Computed values

tetragonal Fr4PoS [No. 123] by r2SCAN+rVV10 => formation energy relative to the convex hull 44 meV atom⁻¹, mass per unit volume 5.73 g/cc, formation energy with SOC -1.061 eV/atom
rhombohedral dibismuth tritelluride [No. 160], sheet, 2 monolayers by HISS => surface EA 4.45 eV [lab value: Bi2Te3 (R-3m): surface electron affinity 5.2 eV]
oP10-iron tetraboride by r2SCAN (remark: the magnetic order is undecided) => max. atomic moment 0.14 μB, magnetization 0.06 T, magnitude of the spin polarization at the Fermi level 58 %, energy of the lowest non-ferromagnetic order relative to the ferromagnetic state 2 meV per magnetic atom
tetragonal Mg2AuAg [No. 123] by MS-PBEl => DOS near EF (about ±0.4 eV) 0.278 states/eV per atom
P21/m Zn3Mo2O9(001) on I41/a CaMoO4(001) by r2SCAN+rVV10 with HSE06 band edges => band offset VBM(film) − VBM(substrate) 1.11 eV, band offset CBM(film) − CBM(substrate) 0.69 eV
amorphous Sb43Si20Te37 by r2SCAN+rVV10 (remark: a learned potential made the glass) => dens. 5.27 g/cc
orthorhombic Cs2Bi2ZnS5 [No. 62] by r2SCAN+rVV10 => mh* along c 1.4 m0, hole effective mass along [010] 1.5 m0, mh* along a 35 m0
tetragonal MgTiIrPt [No. 119] by r2SCAN => unscreened intraband plasma energy 4.69 eV, minimum unscreened plasma energy over polarizations 1.49 eV, lowest plasmon frequency 17.85 eV, total solar absorptance of an opaque surface 40 %, luminous transmittance T_lum for a 10 nm thin film 19 %, hyperbolic window width 0.17 eV
Ni8N [Fm-3m], +0.5% uniaxial strain along [001] by PBEsol => energy relative to the unstrained structure 0.134 meV atom⁻¹, σ (uniaxial, tension positive) 0.832 GPa
tetragonal La4SnS3 [No. 139] by r2SCAN+rVV10 => mean atoms-in-molecules (AIM) basin volume for La 23.5 Å3, mean atoms-in-molecules (AIM) basin volume for Sn 39.6 Å3, mean atoms-in-molecules (AIM) basin volume for S 30.0 Å3
tetragonal tantalum(IV) fluoride [No. 139], (001) plane strained biaxially by -3% by r2SCAN+rVV10+SOC => mean atomic volume 11.9 Å³ per atom
Pd3CuZn [Cmcm], (110) surface, 7.9 Å film by HSE06 => computed energy gap 0.00 eV
triclinic Hg3GeO4 [No. 1], (100) plane strained biaxially by -1.5% by rev-vdW-DF2 => mean atomic volume 17.6 Å³ per atom
monoclinic Na2BiCrSe4 [No. 10] by r2SCAN => total magnetic moment per atom 0.00 Bohr magnetons per atom
hexagonal BiPd2Te2 [No. 194] by r2SCAN+rVV10 => reflectance at 450 nm 62 %, reflectance at 550 nm 61 %, reflectance at 633 nm 63 %, reflectance at 650 nm 64 %
orthorhombic BaPtGa4 [No. 63] by r2SCAN => Vzz at the Ba nucleus 5.80 ×10²¹ V/m², ηQ(Ba) 0.47, magnitude of CQ(Ba) 33.1 MHz, highest Ba NQR frequency 17.1 MHz
rhombohedral YSc2N (11-20) surface [No. 166], thickness t = 6.5 Å by r2SCAN+D3(BJ)+SOC => DOS near EF (about ±0.2 eV) 1.161 states/eV per atom
Ac3AgCo2O9 [Cc] by r2SCAN+U shifted to the HSE06 gap => RI (long-wavelength limit) 2.87, high-frequency dielectric constant ε∞ 8.22, 589 nm refractive index 4.10, double refraction at long wavelengths 0.087, birefringence value (Δn) at λ = 589 nm 0.314, photon energy hν at the 1 per micron onset of direct absorption 1.66 eV
orthorhombic Li3AuS2 [No. 72] by r2SCAN => bulk-to-shear modulus ratio 1.92, longitudinal acoustic velocity 3.95 km s⁻¹, shear wave velocity 2.19 km s⁻¹, Debye sound velocity vD 2.44 km s⁻¹, θ_Debye 282 K, minimum phonon thermal conductivity 0.70 W/mK
Cs2NaAu3F12 [R-3] by r2SCAN => E_form -1.95 eV/atom
triclinic RbCrCl3 [No. 2] by HSE06 => computed direct gap Eg^dir 3.34 eV
SrAuSb [P-6m2], -1.6% uniaxial strain along [11-20] by PBEsol => lowest zone-center optical phonon frequency (negative if imaginary) 26.60 cm-1
rhombohedral InZr3F15 [No. 167] by HSE06 => computed energy gap 7.95 eV
Si30.3La6.2O50.8N12.7 glass by a learned potential => ρ_mass 3.189 g/cc, atomic density 71.029 atoms/nm³, average cation coordination 4.446
EuAu3(CN)6·3H2O [P63/mcm] by r2SCAN+rVV10 => magnitude of CQ(H) 0.265 MHz, highest H NQR frequency 0.208 MHz
CoSi2(111) (Fm-3m) on a Zn2SnO4(001) (Imma) [spinel (100)] substrate by r2SCAN+rVV10 (remark: this method failed a lab check: work of separation) => separation work 2.27 J/m2
tetragonal CuHgAuSiS4 [No. 82] by HSE06 => computed direct gap Eg^dir 1.13 eV
trigonal ScAu2Zn2Ga [No. 164] by r2SCAN => volume-normalised absorption cross-section of a small spherical particle in water over 400–700 nm 17 μm²/μm³, volume-normalised absorption cross-section of a small spherical particle in water over 700–1350 nm 3.2 μm²/μm³
monoclinic CuWS4 [No. 13], under an applied pressure of 4 GPa by HSE06 => mean atomic volume 17.6 Å³ per atom
monoclinic C16H18BrNO4 [No. 4] by r2SCAN+rVV10 => magnitude of CQ(Br) 537 MHz, highest Br NQR frequency 269 MHz
rhombohedral HgSnAsSb [No. 160] by optB88-vdW => computed energy gap 0.00 eV
orthorhombic Sc2Pt (210) surface [No. 62] by r2SCAN => surface energy per unit area 1.49 J/m2